Computed values

Compound; Space group; System; Functional; Static relative permittivity
CH3O3PSn; P21/c; -; r2SCAN and r2SCAN+rVV10; 6.1
corundum-type In2O3; R-3c; +1.5% biaxial strain parallel to (11-20); r2SCAN; 12.6
Mg3CdSTe3; R3m; -; r2SCAN; 8.0
Sr4GeN4; C2/c; -; r2SCAN; 16.4